| formula | space group | system | method | remark | result |
|---|---|---|---|---|---|
| PbSe | Cmcm | - | r²SCAN+rVV10 | - | exfoliation energy 28.9 meV/Å²; exfoliation energy 137 meV/atom; layer ionisation energy 4.60 eV; layer electron affinity 2.95 eV |
| Ag2ZnSiO4 | I-4 | - | r²SCAN shifted to the HSE06 gap | - | refractive index at 589 nm (across c) 2.00; refractive index at 589 nm (along c) 1.97 |
| C16H19IO3S | P-1 | - | HSE06 | - | calculated least direct gap 3.99 eV; calculated band gap with spin-orbit coupling 3.96 eV; calculated least direct gap with spin-orbit coupling 3.96 eV |
| Sc3NbN4 | Cmmm | - | r2SCAN | - | elastic constant (C44) 176 GPa; elastic constant (C55) 192 GPa; elastic constant (C66) 177 GPa |
| Zn3Sn3SbP5 | Cm | - | PBEsol | doubtful: it relaxed to a cell whose proportions differ from the given one's by over 8% | volume 23.6 Å³ per atom |
| CdRhNiPb | F-43m | - | rMS-RPBEl | - | formation energy 0.12 eV per atom |
| SnNS3 | R-3 | -3.6% uniaxial strain along [11-20] | rev-vdW-DF2 | - | volume 19.8 Å³ per atom |
| Ti2In2N (10-11) | R-3m | 10.8 Å thick | LDA | doubtful: it includes the strain energy of another functional's geometry | surface energy 2.01 J/m² |
| MgCrV(PO4)2F2 | P1 | - | r²SCAN + spin-orbit coupling | - | spin magnetisation 0.34 T |
| Ti3Mn | Immm | - | r2SCAN | - | mean Bader basin volume (Ti) 13.2 Å³; mean Bader basin volume (Mn) 20.9 Å³ |
| K2SrMgBi2 | P-4m2 | - | r2SCAN | without LO-TO splitting | highest zone-center phonon 180 cm⁻¹ |
| Cs2SCl6 | Fm-3m | - | PET-OMAD-S (machine-learned potential) | - | lowest optical phonon at the zone centre (negative if imaginary) 49.76 cm⁻¹; mean lattice thermal conductivity at 300 K 0.544 W/(m K); mean lattice thermal conductivity at 300 K with a single isotope of each element 0.574 W/(m K) |